Computed values

compound; space group; method; imaginary part of the interband dielectric function at 0.5 eV; imaginary part of the interband dielectric function at 0.75 eV; imaginary part of the interband dielectric function at 1 eV; imaginary part of the interband dielectric function at 1.25 eV; imaginary part of the interband dielectric function at 1.5 eV; imaginary part of the interband dielectric function at 2 eV
AlPdY2; P4/mmm; DFT (r2SCAN); 58; 20; 18; 16; 14; 14